| Formula | Space group | Functional | Result |
|---|---|---|---|
| MnZrSi | Pnma, no. 62 | r²SCAN | visible light transmittance of a film 10 nm thick 22.4 %; localized surface plasmon resonance quality factor −ε1/ε2 at 555 nm 0.00; reflectance (555 nm) 50 %; reflectance difference between polarizations at 555 nm 7 points |
| HgAg2GeTeSe3 | Cm, no. 8 | r2SCAN+rVV10 | visible light transmittance of a film 10 nm thick 49 %; localized surface plasmon resonance quality factor −ε1/ε2 at 633 nm 0.00; reflectance (633 nm) 32 %; reflectance difference between polarizations at 633 nm 5 points; color coordinate difference a* − b* -3.0 |
| ScPtP | Pnma | r²SCAN | visible light transmittance of a film 10 nm thick 20 %; localized surface plasmon resonance quality factor −ε1/ε2 at 633 nm 0.00; reflectance (633 nm) 50 %; reflectance difference between polarizations at 633 nm 1 points; average interband ε2 from 800 to 2500 nm 16.0; ⟨σ_abs⟩/V over the 700–1350 nm band for a small sphere in H₂O 2.89 μm² per μm³ |